Computed values

| Crystal | Space group | System | Theory | Paramagnetic bandgap Eg calculated with DMFT [eV] | Largest PM-state long-lived site magnetic moment along one axis calculated with DMFT [μB] | Maximum instantaneous local moment along a single axis (DMFT) [μB] |
|---|---|---|---|---|---|---|
| LiCrSe₂ | P3̄m1, no. 164 | double counting: following, kelvin: 600 | PBEsol+DMFT at 600 K, paramagnetic | 1.1 | 3.2 | 3.40 |
| HgVCl3 | Cmcm | double counting: following, kelvin: 600 | PBEsol+DMFT at 600 K, paramagnetic | 0.0 | 2.9 | 3.07 |
| MnTcO3 | R3c | double counting: following, kelvin: 600 | PBEsol+DMFT at 600 K, paramagnetic | 1.5 | 4.8 | 4.84 |